First-principles data

1. orthorhombic InGa2P2Sb in Imm2, -0.75% uniaxial strain along [010]: GGA-PBEsol lowest ω_opt(Γ) (< 0 if imaginary) 38.18 cm^-1
2. ZrAl2 in P6/mmm, -3% uniaxial strain along [1-100]: HSEsol lowest ω_opt(Γ) (< 0 if imaginary) 145.3 cm^-1
3. tetragonal ordered Si0.875Ge0.125 in I-42m: GGA-PBEsol lowest ω_opt(Γ) (< 0 if imaginary) 121.2 cm^-1, κl,avg (300 K) 48.91 W/(m K), κL perpendicular to c at room temperature 50.13 W/(m K), c-axis lattice thermal conductivity at room temperature 46.48 W/(m K), average κL at room temperature (isotopically pure) 52.96 W/(m K)
4. CClN in I4mm, at 4 GPa: optB88-vdW lowest ω_opt(Γ) (< 0 if imaginary) 206.3 cm^-1
5. rhombohedral ordered Mg0.25Cd0.75Te in R3m: GGA-PBEsol lowest ω_opt(Γ) (< 0 if imaginary) 23.28 cm^-1
6. cubic SiF4 in I-43m, at 4 GPa: r2SCAN+D3(BJ) lowest ω_opt(Γ) (< 0 if imaginary) 191.0 cm^-1
7. CdMgS2 in Pmn21, -2.4% uniaxial strain along [001]: r2SCAN+D3(BJ)-ATM lowest ω_opt(Γ) (< 0 if imaginary) 50.99 cm^-1, relative permittivity εr (electronic contribution, averaged over directions) 4.521, static refractive index n(0) averaged over directions 2.126
8. orthorhombic CsAlH2 in Cmcm: PET-OMat-S (machine-learned potential) lowest ω_opt(Γ) (< 0 if imaginary) 50.64 cm^-1
9. hexagonal Ti3Ga in P63/mmc, on the lattice of Ti3Sn: r²SCAN lowest ω_opt(Γ) (< 0 if imaginary) 131.1 cm^-1
10. MoAl2Cu in Pmmm: HSE06 lowest ω_opt(Γ) (< 0 if imaginary) 106.0 cm^-1
11. tetragonal VSb2 in I4/mcm: GGA-PBEsol lowest ω_opt(Γ) (< 0 if imaginary) 107.8 cm^-1
12. tetragonal HfGeSe4 in I41/a, +2.4% uniaxial strain along [100]: GGA-PBEsol lowest ω_opt(Γ) (< 0 if imaginary) 48.88 cm^-1
13. rhombohedral CaNiF6 in R-3: PBEsol+U lowest ω_opt(Γ) (< 0 if imaginary) 108.4 cm^-1, relative permittivity εr (electronic contribution, averaged over directions) 2.837, static refractive index n(0) averaged over directions 1.684
14. cubic Mg2Si in Fm-3m, +1% biaxial strain in the (001) plane: GGA-PBEsol lowest ω_opt(Γ) (< 0 if imaginary) 248.7 cm^-1
15. trigonal In2GaSb3 in P3m1: PET-MAD-S 1.6+D3(BJ) (machine-learned potential) lowest ω_opt(Γ) (< 0 if imaginary) 25.03 cm^-1
16. orthorhombic Al6PAs4Sb in Pmm2: GFN1-xTB (tight binding) lowest ω_opt(Γ) (< 0 if imaginary) -35.34 cm^-1
17. orthorhombic CdTa2O6 in Imm2: GGA-PBEsol lowest ω_opt(Γ) (< 0 if imaginary) 76.10 cm^-1, relative permittivity εr (electronic contribution, averaged over directions) 5.751, static refractive index n(0) averaged over directions 2.398
18. LuBrI2 in P21/m: GGA-PBEsol lowest ω_opt(Γ) (< 0 if imaginary) 25.59 cm^-1, relative permittivity εr (electronic contribution, averaged over directions) 4.495, static refractive index n(0) averaged over directions 2.120
19. Nb5Mo3 in P4/mmm, -1% biaxial strain in the (100) plane: r²SCAN lowest ω_opt(Γ) (< 0 if imaginary) 49.53 cm^-1
20. A15 V3Si in Pm-3n, +1.6% uniaxial strain along [111], other dimensions held: HSE06 lowest ω_opt(Γ) (< 0 if imaginary) -285.3 cm^-1
21. 27R-SiC in R3m, -3% uniaxial strain along [1-100]: non-SCC DFTB (tight binding) lowest ω_opt(Γ) (< 0 if imaginary) 104.2 cm^-1
22. tetragonal InAl2P3 in I-4m2, +3% uniaxial strain along [001]: GGA-PBEsol lowest ω_opt(Γ) (< 0 if imaginary) 85.67 cm^-1, κl,avg (300 K) 28.58 W/(m K), κL perpendicular to c at room temperature 33.12 W/(m K), average κL at room temperature (isotopically pure) 28.64 W/(m K)
23. orthorhombic Zr2CoSi2 in Immm, on the lattice of Zr2PdSi2: HSE06 lowest ω_opt(Γ) (< 0 if imaginary) 146.6 cm^-1
24. tetragonal TiSiC2 in P-4m2: r²SCAN lowest ω_opt(Γ) (< 0 if imaginary) 274.8 cm^-1, κl,avg (300 K) 102.1 W/(m K), κL perpendicular to c at room temperature 118.8 W/(m K), average κL at room temperature (isotopically pure) 113.5 W/(m K)